r2SCAN meta-GGA gives Co3NiGe4 (Pm, no. 6) a net moment per formula unit of 0.99 μB.
r2SCAN meta-GGA gives Sc3RhO6 (Ia-3, no. 206) a net moment per formula unit of 0.00 μB.
r2SCAN meta-GGA predicts that Hf4CuBe2 (Cmmm) has a net moment per formula unit of 0.00 μB.
r²SCAN+U+rVV10 predicts that TlMnF4 (C2/c, no. 15) (remark: the magnetic order is undecided) has a net moment per formula unit of 4.00 μB.
r²SCAN+rVV10 gives Zr5NiAl2 (I4/mcm, no. 140) (remark: the magnetic order is undecided) a net moment per formula unit of 2.5 μB.
GGA-PBEsol predicts that EuIrSn2 (Cmcm, no. 63) (remark: other calculations of this phase find no net moment) has a net moment per formula unit of 6.83 μB.
r2SCAN meta-GGA gives BaPd (P6_3/mmc, no. 194) a net moment per formula unit of 0.00 μB.
r2SCAN meta-GGA gives Fe3NiAl4 (Pmma, no. 51) a net moment per formula unit of 0.00 μB.
SCAN predicts that CoPt2Ni (R-3m) (remark: another spin order may be lower) has a net moment per formula unit of 3.24 μB.
r²SCAN+rVV10 predicts that wurtzite germanium carbide (P6_3mc, no. 186) has a net moment per formula unit of 0.00 μB.
r2SCAN meta-GGA predicts that Cs2TlGe3F9 (P1, no. 1) has a net moment per formula unit of 0.00 μB.
r²SCAN+rVV10 gives Ba2GeAs4 (I-42d, no. 122) a net moment per formula unit of 0.00 μB.
r2SCAN meta-GGA predicts that W2OsB2 (P4/mnc) has a net moment per formula unit of 0.00 μB.
r2SCAN meta-GGA predicts that Ti7WAl24 (P4/mmm, no. 123) has a net moment per formula unit of 0.00 μB.
r2SCAN meta-GGA gives platinum(II,IV) oxide (Cmmm, no. 65) a net moment per formula unit of 0.60 μB.
GGA-PBE gives Mn2Fe3Co3 (R-3m, no. 166) (remark: another spin order may be lower) a net moment per formula unit of 16.51 μB.
GGA-PBE predicts that Hf2MoRe3 (P6_3/mmc, no. 194) has a net moment per formula unit of 0.00 μB.
r2SCAN meta-GGA gives Ba3Mo2O9 (R-3c, no. 167) a net moment per formula unit of 0.00 μB.
HSE06+D3 gives AgScP2S6 (P-31c, no. 163) a net moment per formula unit of 0.00 μB.
GGA-PBEsol gives MnFe6Co (P4/mmm, no. 123) (remark: other calculations of this phase find no net moment) a net moment per formula unit of 16.00 μB.
rev-vdW-DF2 predicts that PdPtFe6 (P-6m2) (remark: another spin order may be lower) has a net moment per formula unit of 17.00 μB.
r2SCAN meta-GGA predicts that GdIn2O4 (R3m, no. 160) has a net moment per formula unit of 0.00 μB.
rSCAN gives CoPtAs (F-43m) (remark: another spin order may be lower) a net moment per formula unit of 1.00 μB.
r²SCAN+rVV10 predicts that K2Cu2ThS4 (C2/m, no. 12) has a net moment per formula unit of 0.00 μB.
GGA-PBEsol gives Ti2IrCo2PtAl2 (P-4m2, no. 115) a net moment per formula unit of 2.37 μB.
HSE06 hybrid DFT predicts that X1-holmium monosilicate (remark: 4f moments left out) has a net moment per formula unit of 0.00 μB.
r2SCAN meta-GGA predicts that Sr2HfReO6 (Pmc21) has a net moment per formula unit of 0.00 μB.
r²SCAN+rVV10 gives Ge2WO7 (Immm, no. 71) a net moment per formula unit of 0.00 μB.
r2SCAN meta-GGA predicts that dysprosium stannate (Fd-3m, no. 227) (remark: 4f moments left out) has a net moment per formula unit of 0.00 μB.
r2SCAN meta-GGA gives FeRu2Ir3 (P21/m) a net moment per formula unit of 0.00 μB.
GGA-PBEsol gives TaWB (Ima2) a net moment per formula unit of 0.00 μB.
r2SCAN meta-GGA predicts that Hf2AlN MAX phase has a net moment per formula unit of 0.00 μB.